First-principles data

At the GGA-PBEsol level, ordered Ga₀.₇₅Al₀.₂₅As (space group R3m) shows an entropy (298.15 K) of 62.96 J/(mol K).
According to PBEsol, harmonic, AgTmTe₂ (space group P-42₁m) has a vibrational entropy at 298 K (PBEsol) of 189.6 J/(mol K), a min ωph(q) over cell-doubling q (PBEsol, < 0 if imaginary) of 30 cm-1, a PBEsol maximum zone-center phonon frequency without the nonanalytic term of 153 cm-1, an average phonon frequency (PBEsol) of 95 cm-1, a phonon zero-point energy (ZPE) with the PBEsol functional of 17.7 meV per atom and a PBEsol first phonon gap edge ratio (upper/lower, 1 if gapless) of 1.
At the GGA-PBEsol level, NiRuAl₂ (space group P4/mmm) shows an entropy (298.15 K) of 98.56 J/(mol K).
At the GGA-PBEsol level, Y4P3S (space group Pm-3m) shows an αV/3 (300 K) of 9.225 ppm/°C, a Grüneisen constant γ at 300 K of 1.506, a heat capacity at constant pressure (300 K) of 185.44 J/(mol K) and an entropy (298.15 K) of 221.44 J/(mol K).